First-principles data

| Compound | Symmetry | Functional | Result |
|---|---|---|---|
| As2 Cs1 Mo1 O8 | P-1 | r2SCAN+U | m(Mo) 0.55 μ_B |
| CrUOSe2 | C2/m | r²SCAN | m(U) 2.19 μ_B |
| Ba3 Li1 O6 Pt1 | R-3c | r²SCAN | m(Pt) 0.32 μ_B; m(O) 0.09 μ_B |
| Cd1 Cl2 Eu1 O2 Sr1 | Cm | r²SCAN | m(Eu) 6.65 μ_B |
| Br7 Cs4 Np1 | C2/m | r2SCAN+U | m(Np) 3.76 μ_B |
| C1 Sc6 Sn2 | Fm-3m | r²SCAN | m(Sc) 0.21 μ_B; m(Sn) -0.05 μ_B; m(C) -0.09 μ_B |
| Li3 Pu1 S3 | R-3 | r²SCAN | m(Pu) 4.73 μ_B; m(S) -0.04 μ_B |
| Ca3 Li1 O6 Pt1 | R-3c | r²SCAN | m(Pt) 0.32 μ_B; m(O) 0.09 μ_B |